Calculated properties

Ba₅Bi₃O (I4/mcm) was studied in r²SCAN+rVV10, where its rms displacement along one axis at 298 K (Ba) equals 0.127 Å, its rms displacement along one axis at 298 K (Bi) equals 0.116 Å and its rms displacement along one axis at 298 K (O) equals 0.118 Å.